First-principles data

Within r2SCAN, quasi-harmonic to first order, at constant pressure, with the electrons' part, if any, triclinic Al2Ge2O7 (P-1) is found to have a heat capacity at constant pressure at 300 K by r2SCAN of 184 J/(mol K).
Heusler Pd2ScSn (Fm-3m) was studied in r2SCAN+rVV10, quasi-harmonic to first order, at constant pressure, with the electrons' part, if any, where its heat capacity at constant pressure at 300 K by r2SCAN equals 101.2 J/(mol K).
Within r2SCAN, quasi-harmonic to first order, at constant pressure, with the electrons' part, if any, cubic Co7Fe (Im-3m) is found to have a heat capacity at constant pressure at 300 K by r2SCAN of 189.6 J/(mol K).
Within r2SCAN, quasi-harmonic to first order, at constant pressure, with the electrons' part, if any, orthorhombic AlB3Sc (Cmcm) is found to have a heat capacity at constant pressure at 300 K by r2SCAN of 84.5 J/(mol K).